First-principles data

## CoPt2 in Cmcm
r²SCAN results
site-resolved magnetic moment (Co): 2.25 Bohr magnetons

## YCo4Al in #187
r²SCAN results
site-resolved magnetic moment (Y): -0.25 Bohr magnetons
site-resolved magnetic moment (Al): -0.06 Bohr magnetons

## V2Pd8Ag in C2/m
r²SCAN results
site-resolved magnetic moment (V): 1.57 Bohr magnetons